Calculations on HfTeH2 (#123) with PBEsol yield a cell volume (4 atoms) of 81.27 Å³ and a volume per atom of 20.32 Å³.
With EAM (force field), we obtain for AgAl (#12) (remark: doubtful: it relaxed to a cell whose proportions differ from the given one's by over 8%) a cell volume (16 atoms) of 267.1 Å³.
Calculations on TiS (I41md) with MACE-MPA-0 (machine-learned potential) yield a cell volume of 118.5 Å³ and a number of atoms in the cell of 8.
With r²SCANh, we obtain for CaHgSn2(SO4)6 (#146) a cell volume (hexagonal axes) of 1499 Å³ and a number of atoms in the cell of 102.
Calculations on CoWCl5 (#67) with r²SCAN+U yield a cell volume (Z = 4) of 804.4 Å³.
Calculations on LiInZrBr6 (#163) with r²SCAN+rVV10 yield a cell volume (Z = 2) of 566.5 Å³.
With r²SCAN+D3(BJ), we obtain for K2ZnH2Br2 (#123) a cell volume (7 atoms) of 160.8 Å³ and a volume per atom of 22.98 Å³.
Calculations on Sc6Rh8Pb3 (#156) with r²SCAN yield a cell volume (Z = 1) of 300.6 Å³ and a volume per atom of 17.68 Å³.
With LDA, we obtain for Li2CrSe2 (#115) a cell volume (5 atoms) of 97.13 Å³ and a volume per atom of 19.43 Å³.
Calculations on TlZnAsSe3 (#11) with r²SCAN+rVV10 yield a cell volume (12 atoms) of 308.9 Å³.
Calculations on CoCu2 (Fm-3m) with r²SCAN yield a cell volume (Z = 4) of 169.1 Å³ and a volume per atom of 14.09 Å³.
Calculations on Pd3Cu2 (#12) with EAM (force field) yield a cell volume of 138.3 Å³, a number of atoms in the cell of 10 and a volume per atom of 13.83 Å³.
With r²SCAN, we obtain for Pb2GeSiTe8 (#12) a cell volume of 836.5 Å³ and a number of formula units Z of 2.
Calculations on PtCu6 (#148) with EAM (force field) yield a cell volume (hexagonal axes) of 244.8 Å³ and a number of atoms in the cell of 21.
Calculations on CaZnSeTe (#160) with r²SCAN yield a cell volume (hexagonal axes) of 379.2 Å³ and a number of atoms in the cell of 12.
Calculations on Na2LiY2B3N6 (#224) with r²SCAN yield a cell volume (28 atoms) of 335.7 Å³.